Simulation summary

compound	space group	system	theory	result
PdIn4Ga	I41/amd	-	r2SCAN meta-GGA	free-carrier plasma energy without interband screening 6.37 eV; minimum unscreened plasma energy over polarizations 6.29 eV; energy of the lowest plasmon mode 11.96 eV; plasmonic quality factor −ε1/ε2 at 633 nm 0.65; solar absorptance at zero transmittance 24 %; daylight transmittance of a 10 nm film 14 %
PbZrO4	P2/c	temperature: 300, bands: hse06, doping: 18	r2SCAN's bands fitted to HSE06's (with spin-orbit coupling)	HSE06+SOC band gap of the bands used (negative for band overlap) 3.29 eV